Simulation summary

At the HSE06+D3 level, Ag₂HgSnTe₃S (Cm, no. 8) shows a magnetic moment per atom of 0.00 Bohr magnetons per atom.